Formula, Symmetry, Theory, Result
Ca₂Pt₃ZnSi₄, No. 115, r²SCAN, real part of the dielectric function at 633 nm -9.0; Im(ε) at 633 nm 13
"Cd₀.₉₃₇₅Zn₀.₀₆₂₅Se/AlSb interface, pseudomorphic on GaSb(110)", -, HSE06 + spin-orbit coupling, barrier height for holes going from Cd0.9375Zn0.0625Se to AlSb -1.240 eV; calculated energy gap of Cd0.9375Zn0.0625Se 1.394 eV; calculated energy gap of AlSb 1.433 eV